| crystal | space group | case | theory | remark | result |
|---|---|---|---|---|---|
| Ge3La3Rh2 | Cmcm | - | DFT-r2SCAN | - | intraband plasma frequency 2.53 eV; rms Fermi velocity ⟨v_F²⟩^(1/2) 3.16 ×10⁵ m/s; λ × ρ0 26.6 ×10⁻¹⁶ Ω m²; minimum plasma energy ħω_p 1.72 eV; highest plasma frequency ωp in any direction 3.34 eV; ρλ product along the best axis 16.8 ×10⁻¹⁶ Ω m² |
| P6Sn2Sr5 | Pbam | - | r²SCAN+rVV10 | - | Pugh ratio (K/G) 1.65; longitudinal sound velocity 4.69 km/s; transverse elastic wave velocity vt 2.72 km/s; average sound velocity 3.02 km/s; Debye temperature TD 300 K; minimum lattice thermal conductivity κ_min 0.63 W/(m K) |
| Ca2Ir2Pa | C2/c | 193Ir Mössbauer spectroscopy | DFT-r2SCAN | - | δ(Ir) relative to metallic Ir 2.68 mm/s |
| Ca5(BO3)3F | Cm | - | DFT-r2SCAN | - | E_form -3.2 eV per atom |
| Ti4GaC2As | P-6m2 | - | PET-OMAD-S (machine-learned potential) | without LO-TO splitting | highest Γ-point phonon frequency 629 cm^-1 |
| K2Rb2Sb2Zn | R-3m | - | r²SCAN+rVV10 | - | shortest Zn–Sb bond length 2.46 Å; shortest K–Sb bond length 3.66 Å; shortest Rb–Sb bond length 3.68 Å |
| Ca3BiN(110) on PtP2(110) | - | - | r²SCAN+rVV10 with HSE06 band edges | - | hole barrier from Ca3BiN into PtP2 1.20 eV; electron barrier from PtP2 into Ca3BiN 0.147 eV |
| C14H14F6N2O6S2 | P-1 | - | r²SCAN+rVV10 | - | n-type DOS effective mass 14 m_0; conduction band effective density of states Nc at 300 K 1.3e+21 per cm³; energy of the next conduction band above the lowest one 1.42 eV; mh* 10 m_0; hole DOS effective mass 9.5 m_0; Nv at 300 K 7.3e+20 per cm³ |
| Ag3Ir2LiO6 | C2/m | - | DFT-r2SCAN | - | intraband plasma frequency 0.94 eV; rms Fermi velocity ⟨v_F²⟩^(1/2) 1.40 ×10⁵ m/s; λ × ρ0 82.9 ×10⁻¹⁶ Ω m²; minimum plasma energy ħω_p 0.81 eV; highest plasma frequency ωp in any direction 1.10 eV; ρλ product along the best axis 64.9 ×10⁻¹⁶ Ω m² |
| CoRbS3Ta | P2_1/m | - | DFT-r2SCAN | - | volume 21 Å³/atom |
| CaPbTe2 | P4/mmm | - | G₀W₀@r²SCAN | - | computed QP gap at the G0W0 level 1.62 eV |
| Nb2S2Se4W | P3m1 | - | r²SCAN+rVV10+SOC | - | electronic density of states near the Fermi level (within about 0.2 eV) 0.522 states/eV per atom |